Calculated properties

Calculations on N substituting for O in cubic yttrium oxide (Ia-3, no. 206) with HSE06 hybrid DFT yield a zero-phonon energy for electron capture at a centre of charge 0 of 3.21 eV, a relaxation energy E_rel (electron capture, initial charge 0) of 1.09 eV, a ⟨ħω⟩ (e⁻ capture, initial q = 0) of 52 meV, a lower-bound estimate of the Huang–Rhys parameter S for electron trapping in charge state 0 of 21.1, a classical barrier height Eb for radiationless electron capture at defect charge 0 of 1.03 eV and a vertical emission energy for radiative electron capture by the 0 state of 2.12 eV.
Calculations on Ca substituting for Mo in 2H-molybdenum disulfide with r2SCAN+rVV10 with HSE06 band edges (remark: further charges may be stable) yield a ZPL position for hole capture by a center of charge -2 of 0.74 eV, a relaxation energy for hole capture in charge state -2 of 0.03 eV, a PL band maximum ħω_max for radiative capture of a VBM hole in charge state -2 of 0.71 eV and an emission FWHM at 300 K for hole capture in charge state -2 of 0.09 eV.